Simulation summary

[the study of adsorption in HSE06+D4 (starting from r2SCAN's structures)] monoclinic InAlO₃ (indium aluminum oxide) in C2/m, (100)-oriented surface: adsorption energy of F by HSE06+D4 = 2.52 eV